When Si vacancy in BiSiTe3 [R-3] is calculated with r2SCAN+rVV10 with HSE06 band edges (remark: further charges may be stable), the emission width at 300 K (hole capture at charge -3) is 0.23 eV. When jacobsite (manganous ferrite) is calculated with vdW-DF3-opt2, the spin moment of Mn is 2.93 μB and the spin moment of Fe is 3.54 μB. When it is measured, the ordered moment is 4.6 μB (spinel, for Mn, 4.2 K, tetrahedral A site, neutron diffraction) and the ordered moment is 4.6 μB (spinel, for Fe, 4.2 K, octahedral B site, neutron diffraction).